{"formula": "Ti₅Rh₃", "sg": "Im-3m", "xc": "PET-OMat-S (machine-learned potential)", "unit cell volume (16 atoms) [Å³]": 243.3}
{"formula": "PbBr₂", "sg": "Pnnm", "xc": "r²SCAN+rVV10", "unit cell volume [Å³]": 216.8, "number of formula units Z": 2}